Calculated properties

When a neutral Ti vacancy in SrTiO3 in P4mm (Ti-rich) is calculated with r2SCAN meta-GGA, the defect formation energy (no ionic relaxation) is 17.66 eV and the net moment change is 2 μB.
When SnS2 in Pbcn is calculated with PET-OMAD-S (machine-learned potential), the volume is 22.1 A^3/atom.
We ran HSE06 with spin–orbit coupling on Cu2ZrTe2Se in C2/m and found that its Seebeck coefficient along the maximum-conductivity direction at zero doping and T = 300 K is 368 uV/K, its Seebeck coefficient along the maximum-conductivity direction at zero doping and T = 600 K is 140 uV/K, its Seebeck coefficient along the maximum-conductivity direction at zero doping and T = 900 K is 78 uV/K, its thermoelectric power of the undoped crystal along its second-best conducting axis at 300 K is 813 uV/K, its thermoelectric power of the undoped crystal along its second-best conducting axis at 600 K is 440 uV/K and its thermoelectric power of the undoped crystal along its second-best conducting axis at 900 K is 324 uV/K.
We ran r2SCAN meta-GGA on GdSeO3Br in Pnma and found that its electron density-of-states effective mass is 42 m_0, its CB effective density of states at 300 K is 6.8e+21 cm^-3, its separation between the lowest conduction band and the next one of the same spin is 0.00 eV, its effective hole mass is 5.6 m_0, its m_h* (DOS) is 10 m_0 and its valence band effective density of states N_v at 300 K is 8.1e+20 cm^-3.
We ran OFR2 on Sc2SiTe in R-3m and found that its volume is 22.6 A^3/atom.
We ran r2SCAN+U on Cr3NaO8 in C2/m and found that its total magnetic moment per atom is 0.00 μB/atom.
We ran DFT (PBEsol) on GaIrTi6 in Pm-3 and found that its ΔE_f is -0.45 eV per atom.
We ran HSE06 with spin–orbit coupling on free carriers (electrons) in KB5O6(OH)4·2H2O in Aea2 and found that its thermopower at 900 K for a doping level of 1e+18 cm⁻³ is -570 uV/K, its thermopower at 900 K for a doping level of 1e+19 cm⁻³ is -372 uV/K and its thermopower at 900 K for a doping level of 1e+20 cm⁻³ is -185 uV/K.
When InPt3Na2 in R-3m is calculated with r2SCAN meta-GGA, the ΔE_f is -0.49 eV per atom.
We ran r2SCAN with HSE06 band edges on interstitial H in InAlN2 in Pna21 (in the growth that favours it most) and found that its defect formation energy with E_F halfway between the VBM and CBM is 0.84 eV.
When Zr2NbBi in P4/mmm is calculated with HSE06 hybrid DFT, the calculated energy band gap is 0.00 eV.
When YRh2Al10 in Cmcm is calculated with r2SCAN meta-GGA, the shortest Rh–Al distance is 2.57 Å, the shortest Al–Al distance is 2.64 Å and the shortest Y–Al distance is 3.13 Å.
When In2ZnTi9 in P4/mmm is calculated with r2SCAN meta-GGA, the density of states at the Fermi level is 0.61 per eV per atom.
When alpha-ZrBa2F8 is calculated with r2SCAN meta-GGA, the volume is 14.7 A^3/atom.
We ran DFT (PBEsol) on ordered Sn0.5Ge0.5 in P-6m2 and found that its volume is 28.5 A^3/atom.
When YbBCO (Cu3YbBa2O7) is calculated with r2SCAN meta-GGA, the Ba-5d N(E_F) per eV per Ba atom is 0.014, the Yb-5d N(E_F) per eV per Yb atom is 0.009, the Yb-4f N(E_F) per eV per Yb atom is 0.13, the Cu-3d N(E_F) per eV per Cu atom is 0.31 and the O-2p N(E_F) per eV per O atom is 0.19.